Calculations on Ca6SiZn5 (Cmmm, orthorhombic) with DFT (r2SCAN) (remark: metallic, and in good metals electrons carry most of the heat) yield a Pugh ratio (K/G) of 1.45, a longitudinal elastic wave velocity (v_l) of 4.69 km/s, a transverse sound velocity of 2.81 km/s, an average sound velocity of 3.11 km/s, a Debye temperature θ_D of 321 K and a minimal lattice thermal conductivity (k_min) of 0.69 W/m-K.

With r2SCAN+rVV10, we obtain for the 121Sb Mössbauer parameters of Bi4Hg3Sb2 (P-1, triclinic) an average isomer shift relative to InSb of -2.33 mm/s.

Calculations on Li6NiBr8 (Fm-3m) with hybrid DFT (HSE06) yield a theoretical band gap of 3.7 eV.

With DFT (r2SCAN), we obtain for AlGeO5Y (C2/c, monoclinic) a principal component of the electric field gradient at the yttrium site of 16.9 ×10²¹ V/m², an Y quadrupolar asymmetry parameter η_Q of 0.45, a principal component of the electric field gradient at the aluminum site of -4.21 ×10²¹ V/m², an Al quadrupolar asymmetry parameter η_Q of 0.15, a magnitude of C_Q(Al) of 14.9 MHz and an Al NQR frequency ν_NQR (highest line) of 4.46 MHz.

With DFT (PBEsol), we obtain for PbSb4SnZn2 (I-4, tetragonal) a lowest ω_opt(Γ) (< 0 if imaginary) of 37.51 1/cm.

Calculations on Mg4ScNb3N8 (R-3m) with hybrid DFT (HSE06) yield a theoretical band gap of 0.0 eV.

With r2SCAN+U, we obtain for MgMnO6Si2 (C2/c, monoclinic) a mean on-site interatomic force constant (IFC) for Mg of 168 N/m, a mean on-site interatomic force constant (IFC) for Mn of 157 N/m, a mean on-site interatomic force constant (IFC) for Si of 737 N/m and a mean on-site interatomic force constant (IFC) for O of 325 N/m.

With mBEEF, we obtain for AgAuSn8 (C222, orthorhombic) a formation energy per atom of 0.0 eV/atom.

With DFT (r2SCAN), we obtain for the (100) surface of Fe4Co5 (I4/mmm) (8.4 Å film) a surface formation energy of 2.7 J/m^2.

Calculations on O8SrTi4 (C2/m, monoclinic) with r2SCAN+U yield a convex hull distance ΔE_hull of 89 meV/atom and a crystallographic density D_x of 3.64 g/cm³.

With r2SCAN+rVV10, we obtain for CoGeS4 (P2/m, monoclinic) a formation energy per atom of -0.3 eV/atom.

Calculations on Au2Ca4Pt (R-3m, rhombohedral) with DFT (r2SCAN) yield a partial DOS of Ca 3d states at E_F per eV and Ca atom of 0.58, a partial DOS of Pt 5d states at E_F per eV and Pt atom of 0.067 and a partial DOS of Au 5d states at E_F per eV and Au atom of 0.029.